r2SCAN with spin–orbit coupling gives Ac2NTeF (I-4m2, #119) a r2SCAN band gap with spin-orbit coupling of 1.88 eV.